Calculated properties

Compound  Symmetry  Case  Functional  Work function [eV]  experiment
Mn3Al2B2  Cmmm  (001) surface, ending in half a plane of Mn over Al2B2  r2SCAN  3.71  -
Hf4FeC3P2  P21/m  (001) surface  r2SCAN  4.76  -
gadolinium hexaboride (GdB6)  Pm-3m, no. 221  (111) surface plane, 3 B termination above Gd  r2SCAN  4.15  GdB6 (Pm-3m): work function 2.9 eV
Sc2RuZn3  R-3m  (01-12) surface  r2SCAN  3.68  -
L21 SmAu2In(111) slab  -  In termination above Au  r2SCAN  4.42  -
CrB-type YGe(001) slab  Cmcm, no. 63  -  r2SCAN  3.17  -
Sc2Ir6B(111) slab  Fm-3m, no. 225  slab thickness = 18.4 Å  r2SCAN  5.18  -
Ca5In2N4(010) slab  Cmce, no. 64  half a layer of Ca termination above InN  r2SCAN  3.13  -